DFT results

crystal, symmetry, case, functional, remark, result
alpha-Si₃N₄, -, Crᵢ center, HSE06, further charges may be stable, ε(+2/+1) − Ev 2.01 eV; Ec − ε(+2/+1) 4.13 eV; ε(+1/-3) − Ev 5.45 eV; Ec − ε(+1/-3) 0.69 eV
rhombohedral LaAlO₃, -, Vac_O center, HSE06, further charges may be stable, ε(+2/+1) − Ev 3.55 eV; Ec − ε(+2/+1) 1.89 eV; ε(+1/0) − Ev 3.93 eV; Ec − ε(+1/0) 1.50 eV
triclinic LiGeSe₂, P1̄, "I_Se center, site 2i at 0.26 0.66 0.07", DD-RSH-CAM, further charges may be stable, ε(+1/-1) − Ev 1.93 eV; Ec − ε(+1/-1) 0.67 eV
hexagonal BaZn(BO₃)F, P6̄, Si_B center, DD-RSH-CAM, -, ε(+1/0) − Ev 4.74 eV; Ec − ε(+1/0) 3.01 eV; ε(0/-1) − Ev 5.63 eV; Ec − ε(0/-1) 2.12 eV